At the PBEsol+DMFT at 600 K with a fixed double counting level, GaNi6Mg (P4/mmm, #123) (double counting: fixed, bands: pbesol, kelvin: 600) shows a magnetic-ion contribution to the states at the poorer edge of the DMFT gap (0 if there is no gap or a wide band sets it) of 0.00 %.
At the r²SCAN+DMFT at 600 K level, VSrO3 (P6_3/mmc, #194) (double counting: following, bands: r2scan, kelvin: 600) shows a magnetic-ion contribution to the states at the poorer edge of the DMFT gap (0 if there is no gap or a wide band sets it) of 0.00 %.